Ba2Ca2Sb2Se in I4/mmm, tetragonal
functional: HSE06 hybrid DFT
calculated band gap: 1.01 eV

C4H4O4Pb in P21/c
functional: HSE06 hybrid DFT
calculated band gap: 4.71 eV